Simulation summary

Task: estimate the GW (G0W0@r2SCAN) result for Bi2 O1 Sr4 (space group No. 107).
Answer: calculated band gap Eg 1.9 eV

Task: estimate the SCAN+rVV10 result for Cl2 Fe2 O4 Sr3 (space group No. 139).
Answer: calculated band gap Eg 0.0 eV

Q: What does rVV10 give for F1 I2 Y1 (space group No. 194) (+3% biaxial strain in (11-20), no Poisson relaxation)?
A: The calculated band gap Eg is 2.5 eV.

Task: estimate the HISS result for ZrRuCo2C (space group P4/mmm).
Answer: calculated band gap Eg 0.0 eV

Task: estimate the HSE06+D3 result for Cd1 Ga1 Hg1 Na1 Po4 (space group No. 82).
Answer: calculated band gap Eg 0.3 eV

Task: estimate the DFT-HSE06 result for C2 Sc2 Ti1 (space group No. 15) (in the unit cell of Sc2VC2).
Answer: calculated band gap Eg 0.0 eV

Q: What does SCAN0 give for Ge1 Na2 O4 Pb1 (space group No. 23)?
A: The calculated band gap Eg is 5.0 eV.

Q: What does DFT-HSE06 give for beta-CeZnPO?
A: The calculated band gap Eg is 2.0 eV.

Q: What does HSE06 with spin-orbit coupling give for As1 K3 Se11 Ta2 (space group No. 9) (based on the r²SCAN-rVV10 crystal structure)?
A: The calculated band gap Eg is 1.9 eV.

Task: estimate the DFT-r2SCAN result for KCdClF2 (space group P4/mmm).
Answer: calculated band gap Eg 3.6 eV

Q: What does DFT-HSE06 give for SrCaMnS3 (space group Cmcm)?
A: The calculated band gap Eg is 2.9 eV.

Task: estimate the HSE12s+SOC result for C1 Mo1 N3 Zr3 (space group No. 38).
Answer: calculated band gap Eg 0.0 eV

Task: estimate the DFT-HSE06 result for Cs2 Pb1 S2 (space group No. 14).
Answer: calculated band gap Eg 2.4 eV

Task: estimate the DFT-r2SCAN result for Ir1 Rh1 Zn6 (space group No. 25).
Answer: calculated band gap Eg 0.0 eV

Q: What does DFT-HSE06 give for As1 Nb2 Rb3 Se11 (space group No. 9)?
A: The calculated band gap Eg is 1.9 eV.

Task: estimate the DFT-HSE06 result for I6 K2 Sc1 Tl1 (space group No. 146).
Answer: calculated band gap Eg 3.3 eV

Task: estimate the DFT-r2SCAN result for ordered Mg0.25Cd0.5Hg0.25Te (space group No. 6) (at 4 GPa).
Answer: calculated band gap Eg 1.1 eV

Task: estimate the DFT-HSE06 result for Al2 Nb1 (space group No. 181).
Answer: calculated band gap Eg 0.0 eV

Experiment gives unstrained Cd1 O1 (Fm-3m) an optical gap of 2.5 eV.
Q: What does DFT (LDA) give for Cd1 O1 (space group No. 225) (+2.25% axial strain along [001] at fixed cross-section)?
A: The calculated band gap Eg is 0.0 eV.

Task: estimate the DFT-HSE06 result for Ca1 O5 Ti2 (space group No. 59).
Answer: calculated band gap Eg 4.8 eV

Q: What does r2SCAN+rVV10 give for Br5 La4 Rh1 (space group No. 12)?
A: The calculated band gap Eg is 0.0 eV.

Q: What does DFT-r2SCAN give for As1 S1 Sc4 Te2 (space group No. 10)?
A: The calculated band gap Eg is 0.0 eV.

Q: What does DFT-r2SCAN give for Cu1 In2 N5 Si2 (space group No. 5)?
A: The calculated band gap Eg is 0.3 eV.

Experimentally, Cu2 S1 (γ) has a band gap of 1.26 eV (80 K, indirect, converted from CdS, transmission and reflection).
Task: estimate the DFT-r2SCAN result for Cu2 S1 (space group No. 96).
Answer: calculated band gap Eg 0.9 eV